DFT results

Formula; Space group; Method; Result
B2 K1 O6 Sb1; Cc, no. 9; r²SCAN; "average on-site force constant of K 39 N/m; average on-site force constant of Sb 615 N/m; average on-site force constant of B 647 N/m; average on-site force constant of O 361 N/m"
B2 Ce1 Cr1 O6; R-3, no. 148; r2SCAN+U; "average on-site force constant of Ce 161 N/m; average on-site force constant of Cr 372 N/m; average on-site force constant of B 613 N/m; average on-site force constant of O 329 N/m"
Cd1 Hg2 Mg1 Te4; I-42m, no. 121; r2SCAN+rVV10; "average on-site force constant of Mg 80 N/m; average on-site force constant of Hg 62 N/m; average on-site force constant of Cd 76 N/m; average on-site force constant of Te 101 N/m"
Ca2 La1 O6 Ru1; Pc, no. 7; r²SCAN; "average on-site force constant of Ca 141 N/m; average on-site force constant of La 173 N/m; average on-site force constant of Ru 555 N/m; average on-site force constant of O 170 N/m"
namansilite (NaMnSi2O6); -; r2SCAN+U; "average on-site force constant of Na 63 N/m; average on-site force constant of Mn 326 N/m; average on-site force constant of Si 717 N/m; average on-site force constant of O 326 N/m"
ordered TiGe0.125Si0.875; P-1, no. 2; r²SCAN; "average on-site force constant of Ti 187 N/m; average on-site force constant of Ge 203 N/m; average on-site force constant of Si 207 N/m"
Cu1 F2 La2 N2; I4/mmm, no. 139; r²SCAN; "average on-site force constant of La 154 N/m; average on-site force constant of Cu 172 N/m; average on-site force constant of N 126 N/m; average on-site force constant of F 65 N/m"
Ca2 Ni1 O6 Te1; P21/c, no. 14; r2SCAN+U; "average on-site force constant of Ca 132 N/m; average on-site force constant of Ni 170 N/m; average on-site force constant of Te 758 N/m; average on-site force constant of O 209 N/m"